crystal, symmetry, method, C_abs/V of a small sphere in water (400–700 nm) [μm²/μm³], C_abs/V of a small sphere in water (700–1350 nm) [μm²/μm³]
InMgLi₂, #225, DFT-r2SCAN, 11, 7.4
AlZn₂Pd, #194, DFT-r2SCAN, 14, 6.4
Pd₃RhY₄, #25, DFT-r2SCAN, 19, 6.4
Sc₄ZnSe₂S, #10, DFT-r2SCAN, 27, 8.5
SnInPd₂, #59, DFT-r2SCAN, 19, 5.8
Mo₂TiTe₆, #12, r2SCAN+rVV10, 8.5, 4.9
Sn₂Ti₄C, #139, DFT-r2SCAN, 12, 5.9
CmPd₃, #221, DFT-r2SCAN, 7.9, 7.4
Zn₄Cu₅Pd, #12, DFT-r2SCAN, 25, 1.4
Ta₃AsSe₃, #176, DFT-r2SCAN, 15, 5.4
ZnMg₈, #139, DFT-r2SCAN, 4.2, 1.1
AlInNi₄La₂, #164, DFT-r2SCAN, 20, 6.3
Au₂Pd₁₅Sr₂, #166, DFT-r2SCAN, 20, 4.8
Zn₂PdNi, #225, DFT-r2SCAN, 22, 6.1
CuTc₂Zr₃, #123, DFT-r2SCAN, 9.3, 5.8
AcMg2Au, Cmcm, DFT-r2SCAN, 17, 5.0
InLa₇, #225, DFT-r2SCAN, 14, 3.0
Zr₃Y₅, #65, DFT-r2SCAN, 18, 5.7
Au₂PtRhLa₄, #10, DFT-r2SCAN, 23, 3.9
Zr5BBi3, P63/mcm, DFT-r2SCAN, 13, 4.8
Mn₂Y₃N₆, #139, DFT-r2SCAN, 14, 9.7
Al₂CoFe, #51, DFT-r2SCAN, 19, 6.3
AlAgMgY, #216, DFT-r2SCAN, 15, 6.5
NbVFe4, F-43m, DFT-r2SCAN, 12, 3.4
Sc3Pd4Ga, P4/mmm, DFT-r2SCAN, 27, 5.2
ScBiSbO₆, #163, DFT-r2SCAN, 12, 6.1
IrMgSb, #62, DFT-r2SCAN, 19, 7.2
Y₆Si₂AsS₃, #12, DFT-r2SCAN, 16, 7.2
HfTi2S, Cmcm, DFT-r2SCAN, 13, 4.8
ordered Hf₀.₂₅Zr₀.₇₅As, #156, DFT-r2SCAN, 17, 5.6
NiHo₂As₂, #194, DFT-r2SCAN, 14, 5.3
Sr₃GeN, #221, r2SCAN+rVV10, 7.2, 17